DFT results

HSE06 gives HP-clinoenstatite MgSiO₃ a volume of the unit cell of 407.1 Å³ and a number of formula units Z of 8.
MS2 gives cubic CdF₂ a volume of the unit cell of 156.3 Å³ and a number of atoms in the cell of 12.